DFT results

Task: estimate the r²SCAN+rVV10 result for ZnBeSeS [R3m, No. 160].
Answer: G-modulus 44 GPa and Young's modulus E 111 GPa

Task: estimate the PBEsol result for ScNbN$_2$ [P6$_3$/mmc, No. 194].
Answer: G-modulus 204 GPa and Young's modulus E 493 GPa

Task: estimate the r2SCAN result for Pd$_5$Au$_4$Zn [P4/mmm, No. 123].
Answer: G-modulus 38.5 GPa, Young's modulus E 107 GPa, Poisson's coefficient ν 0.39, mass density 14.6 g cm⁻³, bulk modulus under hydrostatic loading 166 GPa and universal anisotropy factor A$_U$ 3.5

Q: What does r2SCAN give for GdCr4Al8 [I4/mmm]?
A: The G-modulus is 85.8 GPa, the Young's modulus E is 199 GPa, the Poisson's coefficient ν is 0.16, the mass density is 4.55 g cm⁻³, the bulk modulus under hydrostatic loading is 96.3 GPa and the universal anisotropy factor A$_U$ is 0.07.

Experimentally, K2NaCa2TiSi7O19(OH) (P-1) has a density of 2.85 g/cm³ (tinaksite, calculated from X-ray cell).
Q: What does r2SCAN give for K2NaCa2TiSi7O19(OH) [P-1]?
A: The G-modulus is 39.7 GPa, the Young's modulus E is 99.4 GPa, the Poisson's coefficient ν is 0.25, the mass density is 2.81 g cm⁻³, the bulk modulus under hydrostatic loading is 62.6 GPa and the universal anisotropy factor A$_U$ is 0.78.

Task: estimate the r2SCAN result for ordered Ti$_3$In$_{0.75}$Ga$_{0.25}$ [P4/mmm, No. 123].
Answer: G-modulus 38.4 GPa, Young's modulus E 102 GPa, Poisson's coefficient ν 0.33, mass density 5.63 g cm⁻³, bulk modulus under hydrostatic loading 102 GPa and universal anisotropy factor A$_U$ 7.9

Task: estimate the r2SCAN result for CaBi$_4$Si$_3$O$_{13}$ [P6$_3$, No. 173].
Answer: G-modulus 46.0 GPa, Young's modulus E 116 GPa, Poisson's coefficient ν 0.27, mass density 6.82 g cm⁻³, bulk modulus under hydrostatic loading 82.7 GPa and universal anisotropy factor A$_U$ 0.22

Measurements on V2N (hexagonal, P-31m) find a density of 5.99 g/cm³ (theoretical density).
Task: estimate the r2SCAN result for V$_2$N [Pbcn, No. 60].
Answer: G-modulus 155 GPa, Young's modulus E 393 GPa, Poisson's coefficient ν 0.27, mass density 6.22 g cm⁻³, bulk modulus under hydrostatic loading 284 GPa and universal anisotropy factor A$_U$ 0.04

Q: What does r2SCAN give for ordered Zr$_{0.75}$Ti$_{0.25}$Fe$_2$ [R3m, No. 160]?
A: The G-modulus is 85 GPa and the Young's modulus E is 212 GPa.

Task: estimate the r2SCAN result for CoNi$_4$Rh$_4$ [I4/mmm, No. 139].
Answer: G-modulus 104 GPa, Young's modulus E 271 GPa, Poisson's coefficient ν 0.30, mass density 10.6 g cm⁻³, bulk modulus under hydrostatic loading 223 GPa and universal anisotropy factor A$_U$ 1.2

Task: estimate the r2SCAN result for HfTaBC [Cmcm, No. 63].
Answer: G-modulus 178 GPa and Young's modulus E 437 GPa

Task: estimate the r2SCAN result for PbAu3O6 [R-3].
Answer: G-modulus 39 GPa and Young's modulus E 104 GPa

Task: estimate the r2SCAN result for Rb$_2$Ag$_4$S$_3$ [C2/m, No. 12].
Answer: G-modulus 13.6 GPa, Young's modulus E 36.3 GPa, Poisson's coefficient ν 0.33, mass density 5.30 g cm⁻³, bulk modulus under hydrostatic loading 36.1 GPa and universal anisotropy factor A$_U$ 0.44

Task: estimate the r2SCAN result for Mg$_2$RhAg [P4/mmm, No. 123].
Answer: G-modulus 28.9 GPa, Young's modulus E 79.0 GPa, Poisson's coefficient ν 0.37, mass density 6.70 g cm⁻³, bulk modulus under hydrostatic loading 98.4 GPa and universal anisotropy factor A$_U$ 16

Task: estimate the r2SCAN result for Hf$_2$CuGe$_2$ [C2/m, No. 12].
Answer: G-modulus 79 GPa and Young's modulus E 201 GPa

Task: estimate the r2SCAN result for NaNbO$_3$ (phase Q).
Answer: G-modulus 63 GPa and Young's modulus E 155 GPa